DFT results

compound, space group, system, theory, remark, calculated E_gap [eV]
rhombohedral Tb₆TcO₁₂, R3̄, -, DFT-HSE06, 4f levels left out, 1.61
tetragonal Zr₄TiC₅ (1 1 0), I4/mmm, 6.9 Å slab, HISS, -, 0.00